Computed values

DFT-PBEsol predicts that trigonal Zn6S5Se (P31m, trigonal) has a minimum optical phonon frequency ω_min at the Γ point (imaginary modes negative) of 65.37 1/cm, a κl,avg (300 K) of 22.84 W/mK, a lattice contribution to the thermal conductivity normal to the c axis at room temperature of 22.92 W/mK, a lattice thermal conductivity in the c direction at room temperature of 22.66 W/mK and a κl,avg (300 K, no isotope scattering) of 24.48 W/mK.
r²SCAN+rVV10 predicts that a film of Au(111) on VH2(111), lattice match 2 has an interface separation energy of 1.82 J m-2, a smallest cross-interface atomic separation of 2.00 Å and a ΔΦ (film relative to the substrate) of 0.685 eV.
DFT-r2SCAN gives Nd2Zn17 (R-3m) a CIELAB lightness L* of 82, a redness (a*) of 1, a yellowness (b*) of -6 and a metric chroma C*ab of 6.
vdW-DF3-opt1 gives monoclinic Zr2SnS6 (C2/m, monoclinic) a volume per atom of 22.6 A^3/atom.
r²SCAN with HSE06 band edges gives a Sr monovacancy (V_{Sr}) in CaFe2O4-type SrY2O4 (in the growth regime where the defect forms most readily) (remark: further charges may be stable) a formation energy E_f of the defect with charge +2 for a Fermi level at the top of the valence band of 2.94 eV, a formation energy E_f of the defect with charge 0 for a Fermi level at the top of the valence band of 3.79 eV, a formation energy E_f of the defect with charge -1 for a Fermi level at the top of the valence band of 4.29 eV and a formation energy E_f of the defect with charge -2 for a Fermi level at the top of the valence band of 5.22 eV.
r²SCAN with HSE06 band edges gives a substitutional Ti impurity at the Al site (Ti_{Al}) in tetragonal AlN (P42/mnm, tetragonal) a free-to-bound emission linewidth at room temperature (hole capture in charge state 0) of 0.65 eV.
WC gives Nb2VC3 (P-3m1) a formation enthalpy of -0.56 eV per atom.
r²SCAN+rVV10 gives AgInS2(110) covered by Ge(110) (remark: not checked against measurements) a valence-band offset (film minus the substrate) of 1.15 eV and a conduction-band offset (film minus the substrate) of 0.72 eV.
optB86b-vdW gives Cs2LiGaAs2 (Ibam) a calculated bandgap energy of 1.10 eV.
DFT-HSE06 predicts that S on O's site next to a vacancy of O in monoclinic HfO2 (P21/c) (remark: a level of S_O–v_O may be missing) has a net spin magnetic moment ms at defect charge +4 of 0 Bohr magnetons, a net spin magnetic moment ms at defect charge +2 of 0 Bohr magnetons, a net spin magnetic moment ms at defect charge +1 of 1 Bohr magnetons, a net spin magnetic moment ms at defect charge 0 of 0 Bohr magnetons and a net spin magnetic moment ms at defect charge -2 of 0 Bohr magnetons.
r²SCAN+rVV10 gives triclinic C18H16BrNO2 (P-1, triclinic) an occupation n_2p per N atom of 3.9, a centroid of the occupied N 2p PDOS (E_VBM = 0) of -7.19 eV, an occupation n_4p per Br atom of 5.0 and a centroid of the occupied Br 4p PDOS (E_VBM = 0) of -2.77 eV.
r²SCAN with HSE06 band edges predicts that a ScRu/InAs(110) stack (remark: this method failed its lab check) has a Schottky barrier Φn of -0.55 eV and a Schottky barrier Φp of 0.80 eV.
DFT-r2SCAN gives tetragonal YCr2Si2 (I4/mmm, tetragonal) (remark: without LO-TO splitting) a highest-frequency Γ mode without LO–TO splitting of 400 1/cm.
DFT-r2SCAN gives Sc7C5 (C2/m) a Sc 3d projected DOS at the Fermi level (states/eV per Sc atom) of 0.57 and a C 2p projected DOS at the Fermi level (states/eV per C atom) of 0.062.
r²SCAN with HSE06 band edges predicts that a Lu/InAs(110) stack (remark: this method failed a lab check: a barrier's change between two contacts on one III–V crystal; this method failed a lab check: a barrier's change between two nitrides or other such compounds on Si or Ge) has a Schottky barrier Φn of -0.392 eV and a Schottky barrier Φp of 0.641 eV.
r²SCAN + SOC gives tetragonal Pb3O4 (P42/mbc, tetragonal) an intrinsic Seebeck coefficient at 900 K with DOS scattering of -818 uV/K.
DFT-r2SCAN gives Lu2Ge2O7 (P41212) a maximum Pockels coefficient r_max of 0.08 pm/V, a largest EO figure of merit n³r of 0.53 pm/V and a largest electro-optic n³r normalised to the permittivity along the field of 0.05 pm/V.
DFT-r2SCAN predicts that monoclinic Zr4FeCoP2 (Pm, monoclinic) has a calculated bandgap energy of 0.00 eV.
r²SCAN with HSE06 band edges predicts that a substitutional N impurity at the O site (N_{O}) in orthorhombic BaSr2O3 (Immm, orthorhombic) (Wyckoff 4j, x = 0.5, y = 0, z = 0.18) has a (+1/0) thermodynamic transition level above the valence band edge of 0.91 eV, a (+1/0) thermodynamic transition level below the conduction band edge of 3.01 eV, a (0/−1) thermodynamic transition level above the valence band edge of 2.24 eV and a (0/−1) thermodynamic transition level below the conduction band edge of 1.69 eV.
DFT-r2SCAN gives triclinic Na2Se2O7 (P-1, triclinic) a root-mean-square displacement of oxygen atoms along a at 298 K of 0.141 Å, a b-axis RMS displacement of O at 298 K of 0.143 Å and an O c-axis RMS displacement at 298 K of 0.132 Å.
r²SCAN+rVV10 gives orthorhombic Ru5Rh3 (Pmm2, orthorhombic) a volume per atom of 13.5 A^3/atom.
DFT-r2SCAN gives Cu11V6O26 (P-1) a hole mass 7° off the c-axis of 15 m_0, an effective mass of holes at 34° to the bc-plane normal of 23 m_0 and a hole mass mh at 35° off the b-axis of 40 m_0.
r²SCAN+rVV10 predicts that As8Te9 (R-3m) (remark: metallic, and in good metals electrons carry most of the heat) has a bulk-to-shear modulus ratio of 1.63, a longitudinal sound velocity of 3.34 km s⁻¹, a shear sound velocity of 1.94 km s⁻¹, a Debye-averaged speed of sound of 2.15 km s⁻¹, a characteristic Debye temperature Θ of 213 K and a minimum lattice thermal conductivity of 0.44 W/mK.
r²SCAN + SOC predicts that conduction electrons in rhombohedral Ba2RhTeO6 (R-3m, rhombohedral) (remark: The undoped crystal's own electrons and holes change the coefficient by 10 μV/K or more up to 10¹⁸ per cm³ at 600 K and up to 10¹⁹ at 900 K, and the second set's often at heavier doping and lower temperature too. Those values, of which some even have their sign reversed, hang on the gap, and on giving electrons and holes the same relaxation time. r2SCAN usually makes a gap too narrow. HSE06 gives these bands a gap of 1.47 eV) has a thermoelectric power at 600 K and a carrier density of 1e+18 cm⁻³ of -716 uV/K, a thermoelectric power at 600 K and a carrier density of 1e+19 cm⁻³ of -542 uV/K, a thermoelectric power at 600 K and a carrier density of 1e+20 cm⁻³ of -344 uV/K and a thermoelectric power at 600 K and a carrier density of 1e+21 cm⁻³ of -148 uV/K.